DFT-r2SCAN gives BaRhSn (P2<sub>1</sub>3) a B<sub>0</sub> of 50 GPa.
DFT-r2SCAN predicts that the (10-10) surface plane of Lu<sub>5</sub>Zr<sub>3</sub>Co<sub>16</sub> (P3m1) has a γ<sub>surf</sub> of 1.98 J m-2.
DFT-r2SCAN predicts that Fe<sub>3</sub>Rh (P4/mmm) has a rigidity modulus of 92.6 GPa, a Young's modulus of 241 GPa, a transverse contraction ratio of 0.30, a mass density of 8.93 g cm⁻³, a bulk modulus (K) of 201 GPa and a universal anisotropic index of 0.26.
r2SCAN+rVV10 gives ordered Na<sub>0.75</sub>Li<sub>0.25</sub>Br (Cmmm) a volume per atom of 24.3 Å3/atom.
DFT-HSE06 predicts that RaMgGe (P4/nmm) has a calculated bandgap of 0.00 eV.
PET-OMat-S (machine-learned potential) gives RuPdAs (F-43m) a heat of formation of -0.19 eV/atom.
DFT-r2SCAN gives Pd<sub>9</sub>Ga<sub>2</sub>Sb (P4/mmm) a mean Pd Bader volume of 15.7 Å³, a mean Ga Bader volume of 12.1 Å³ and a mean Sb Bader volume of 16.6 Å³.
r2SCAN+U gives TiNb<sub>3</sub>O<sub>6</sub> (R-3) a V<sub>zz</sub>(Ti) of 1.57 ×10²¹ V/m², an EFG asymmetry parameter η at the Ti site of 0.00, an absolute value of eQV_zz/h at the titanium nucleus of 9.38 MHz, a highest Ti NQR frequency of 2.01 MHz, a V<sub>zz</sub>(Nb) of 6.77 ×10²¹ V/m² and an EFG asymmetry parameter η at the Nb site of 0.93.
r2SCAN+rVV10 predicts that VSe2 (C2/m) has a ρ × λ (worst axis) of 144 ×10⁻¹⁶ Ω m² and a degree of transport spin polarisation of -12 %.
DFT-HSE06 gives CsLiZrCl<sub>6</sub> (P-31c) a calculated bandgap of 5.12 eV.
r2SCAN with HSE06 band edges predicts that interstitial hydrogen (H<sub>i</sub>) in AcSF (P4/nmm) (in the growth regime where the defect forms most readily) has a formation energy (charge +1, Fermi level at VBM) of -0.33 eV and a formation energy (charge -1, Fermi level at VBM) of 4.88 eV.
DFT-r2SCAN gives Y<sub>3</sub>PtAg<sub>2</sub>In<sub>3</sub> (P-62m) a CIE 1976 lightness of 76, an a* of 2, a CIELAB b* (+ yellow, − blue) of 4 and a C* (CIELAB color) of 4.